Calculated properties

Crystal  Space group  Method  Result
Sr$_{4}$TeSe$_{3}$  Pm-3m, cubic  GGA-PBE  unit cell volume (8 atoms) 266.5 Å³
Rb2Mn3Se4  Ibam  r2SCAN+rVV10  unit cell volume (Z = 4) 974.5 Å³; volume per atom 27.07 Å³
Ti$_{2}$ReRu$_{3}$Ge$_{2}$  Pn-3m, cubic  r²SCAN  unit cell volume 223.5 Å³; number of formula units Z 2; volume per atom 13.97 Å³
Mg2ZnAs2  Ibam  r²SCAN  unit cell volume 394.6 Å³; number of formula units Z 4
Cu$_{3}$SiO$_{4}$  P4/n, tetragonal  r2SCAN+U  unit cell volume (16 atoms) 191.7 Å³
HfAgGe$_{2}$  P4/nmm, tetragonal  AM05  unit cell volume 139.2 Å³; number of atoms in the cell 8; volume per atom 17.40 Å³
Si2Se3S  C2  GGA-PBEsol  unit cell volume 294.3 Å³; number of formula units Z 2; volume per atom 24.53 Å³
CoPdSi$_{4}$  R-3m, rhombohedral  MACE-MPA-0 (machine-learned potential)  unit cell volume (hexagonal axes, Z = 3) 260.9 Å³
Ag$_{5}$In$_{4}$Sn  Cm, monoclinic  r²SCAN  unit cell volume (Z = 2) 431.4 Å³; volume per atom 21.57 Å³
SbNO  I2$_{1}$2$_{1}$2$_{1}$, orthorhombic  DFT-LDA  unit cell volume (12 atoms) 226.9 Å³; volume per atom 18.91 Å³
AlSbO$_{3}$  P6$_{3}$22, hexagonal  r2SCAN+rVV10  unit cell volume 277.2 Å³; number of atoms in the cell 20
VS  Pmmn, orthorhombic  r²SCAN  unit cell volume 63.64 Å³; number of formula units Z 2; volume per atom 15.91 Å³